Computed values

A (010) slab of HfZrCoSi$_2$ (C2/m) (t$_{film}$ = 3.8 Å) was studied in BEEF-vdW (remark: doubtful: it includes the strain energy of another functional's geometry), where its surface energy γ equals 2.47 J/m^2.
Within r2SCAN meta-GGA, a (02-21) slab of Sc$_2$MnAl$_3$ (R-3m) is found to have a surface energy γ of 1.57 J/m^2.
Within r2SCAN+rVV10, a (10-11) slab of CuPt-ordered In$_2$SbAs is found to have a surface energy γ of 0.67 J/m^2.
A (114) slab of CuIn$_3$Sb$_2$Te$_2$ (P-4m2) was studied in r2SCAN+rVV10, where its surface energy γ equals 0.50 J/m^2.